crystal, space group, system, functional, remark, result
Al(111)/YAlO3(001) (orthorhombic perovskite type) interface, -, -, r2SCAN+rVV10 with HSE06 band edges, -, electron injection barrier 2.82 eV
Na2NdBiS4, P2/m, -, r2SCAN, -, hole effective mass at 9° from the a axis 0.28 mₑ; hole effective mass mh* at 9° from the (001) normal 1.3 mₑ; b-axis hole effective mass 1.6 mₑ
Mo2IrO6, P-3m1, at 2.5 gigapascals, PBEsol+DMFT, not the ground state, max. long-lived d moment (PM state) 1.844 μ_B; largest instantaneous d-electron local moment 2.180 μ_B
Ba2Cu3S5, Cmmm, -, MACE-MPA-0 (machine-learned potential), -, bulk modulus 49 GPa
Ca2Bi10O17, P1, -, r2SCAN, signs depend on the cell's orientation, second-order non-linear optical coefficient d33 -1.99 pm/V; second-order non-linear optical coefficient d22 1.98 pm/V; second-order non-linear optical coefficient d32 -1.84 pm/V; second-order non-linear optical coefficient d12 1.66 pm/V; second-order non-linear optical coefficient d11 -1.43 pm/V; second-order non-linear optical coefficient d16 1.06 pm/V
WPt5(010) surface, Cmmm, 11.7 Å thick, r2SCAN, -, nearest-neighbor distance averaged over all atoms 2.694 Å; slab thickness d between the centres of the outermost atoms 9.555 Å; separation of the closest pair of atoms 2.673 Å
C18H14CuN8O8S2, P-1, -, r2SCAN+rVV10, -, Cu local moment 0.66 μ_B
tetragonal Sr4As2O(101)/trigonal Ge2Sb2Te5(0001) junction, -, -, r2SCAN+rVV10 with HSE06 band edges, -, valence band offset Ev(Sr4As2O) − Ev(Ge2Sb2Te5) -0.112 eV; conduction band offset Ec(Sr4As2O) − Ec(Ge2Sb2Te5) 1.30 eV
LaTe3, Cmcm, -, vdW-DF2, -, formation energy -1.1 eV atom⁻¹
RbCsAuBi, Ama2, -, PBEsol, doubtful, average electronic part of the relative permittivity 8.435; polarization-averaged long-wavelength refractive index 2.904
K4Ni3F10, I4/mmm, -, r2SCAN+U, -, conduction-band density-of-states effective mass 5.9 mₑ; conduction-band effective DOS at 300 K 3.6e+20 per cm³; energy of the next same-spin conduction band above the lowest conduction band 0.01 eV; hole eff. mass 43 mₑ; hole DOS mass mdh 26 mₑ; Nv at 300 K 3.4e+21 per cm³
Y4ZrN5, I4/m, "neutral Y vacancy (VY), calculated in a cell of 30 atoms", r2SCAN, -, electronic DOS in a window of about ±0.4 eV centered on the Fermi energy 0.015 states/eV per atom
Ca2AgO3, C2/m, -, r2SCAN, "has imaginary modes; may be too low, without LO-TO splitting", largest phonon frequency in the Brillouin zone 522 cm^-1
Ba2Pt3O8, C2/m, -, r2SCAN, -, electron Fröhlich parameter αe 3.37; polaron binding energy E_pol (electron) 142 meV; e⁻ polaron eff. mass 7.3 mₑ; Fröhlich polaron coupling constant for holes 2.87; stabilisation energy of the hole polaron 123 meV; effective mass of the hole polaron 5.4 mₑ
beta-Ga2O3, C2/m, C-F pair (CO–FO), r2SCAN, C_O–F_O(+5) may not be converged, metastable (5+/4+) CTL above the VBM 0.97 eV
GeSiC2, R3m, at 15 gigapascals, GFN1-xTB (tight binding), -, theoretical energy gap 0.6 eV
La8RhIr4, R-3m, -, r2SCAN, -, DOS at the Fermi level 0.71 per eV per atom
Fe2MoAl, Fm-3m, "(110) surface, ending in Fe2MoAl over Fe2MoAl", r2SCAN, -, vacuum work function 4.7 eV
Mn4Ir7Ge6, Im-3m, -, r2SCAN, -, formation energy -0.4 eV atom⁻¹
Ba2MnO2Cl2, I4/mmm, -, LDA, not the ground state; doubtful: it includes the strain energy of another functional's geometry, formation energy -2.6 eV atom⁻¹
V3MoRu2, Cmmm, -, r2SCAN, -, imaginary part of the interband dielectric function at 3 eV 32; imaginary part of the interband dielectric function at 5 eV 13
CdIn2GeN4, I-42m, -, HSE06 + SOC, -, undoped Seebeck coefficient at 900 K in the density-of-states scattering model -584 uV/K
CoFeSe4, P2/m, -, r2SCAN+rVV10, -, largest on-site spin moment (sphere-integrated) 2.42 μ_B
Sc2GeCl2, R-3m, -, r2SCAN, doubtful: it includes the strain energy of another functional's geometry, formation energy -1.8 eV atom⁻¹
KNaNbBr6, P-31c, -, r2SCAN+rVV10, -, E_hull 52 meV atom⁻¹; cohesive energy 3.36 eV atom⁻¹; mass density 3.54 g/cm³
Hf4Fe3Pd, Pmmm, -, r2SCAN, -, DOS at the Fermi level 0.54 per eV per atom
"amorphous Si–Al–O–N (19 at.% Si, 18.2 at.% Al, 57.8 at.% O and 5 at.% N)", -, -, HSE06, a learned potential made the glass, theoretical electronic band gap taking tail states into account 4.850 eV
V3AsO8, P-421m, -, r2SCAN+U, -, net magnetization 0.1 μB per atom
Cu2O, Pn-3m, "Mn incorporated on the Cu sublattice (MnCu), growth conditions giving the lowest defect formation energy", r2SCAN with HSE06 band edges, further charges may be stable, charge-state 0 formation energy (EF at the VB maximum) 2.55 eV
Zr3Pd2Zn, P4mm, -, r2SCAN, -, formation energy -0.5 eV atom⁻¹
CaPd2AsP3, Imm2, -, r2SCAN, -, maximum first-shell Pd–neighbour separation r_max 2.745 Å
"amorphous SiCN:H (45 at.% Si, 23 at.% C, 11 at.% N and 21 at.% H, 2.408 g/cc)", -, -, r2SCAN+rVV10, a learned potential made the glass, mean Born charge of C -2.51 e; mean Born charge of H -0.52 e; mean Born charge of N -2.85 e; mean Born charge of Si 2.25 e